First-principles data

Ga2SbAs (space group I-42d) was studied in HSE06, where its conventional cell volume equals 412.5 Å³, its number of atoms in the cell equals 16 and its volume per atom equals 25.78 Å³.
Within r2SCAN, Zr7TiO16 (space group P1) is found to have a unit-cell volume (24 atoms) of 272.6 Å³.
GaCrTe3 (space group R3m) was studied in r2SCAN+rVV10, where its unit cell volume (hexagonal axes) equals 429.1 Å³ and its number of atoms in the cell equals 15.
Mg3MnRh4 (space group Pmmm) was studied in r2SCAN, where its volume of the unit cell (8 atoms) equals 115.7 Å³ and its volume per atom equals 14.46 Å³.
AuBi (space group P6$_3$/mmc, #194) was studied in PET-OMat-S (machine-learned potential), where its unit cell volume (Z = 2) equals 105.1 Å³.
Within MACE-MPA-0 (machine-learned potential), LaGeNO$_2$ (space group Pmma, #51) is found to have a unit cell volume (Z = 2) of 119.7 Å³ and a volume per atom of 11.96 Å³.
AgCuIn$_2$Te$_4$ (space group I$\bar{4}$2m, #121) was studied in PET-OMat-S (machine-learned potential), where its unit cell volume (16 atoms) equals 528.4 Å³.
HfNb$_2$Mo$_3$ (space group P4/mmm, #123) was studied in PBEsol, where its cell volume (6 atoms) equals 100.4 Å³.
Within r2SCAN, Te$_2$SeO$_7$ (space group Pmn2$_1$, #31) is found to have a cell volume V of 313.4 Å³, a number of atoms in the cell of 20 and a volume per atom of 15.67 Å³.
Rh4NiIrAl6 (space group I4/mmm, tetragonal) was studied in r2SCAN, where its conventional cell volume (24 atoms) equals 313.5 Å³.
Within PBEsol, Cs2Bi2O5 (space group P1) (remark: doubtful) is found to have a unit cell volume (9 atoms) of 208.2 Å³ and a volume per atom of 23.13 Å³.
Within r2SCAN, IrSbTe (space group P213) is found to have a volume of the conventional unit cell of 268.1 Å³ and a number of formula units Z of 4.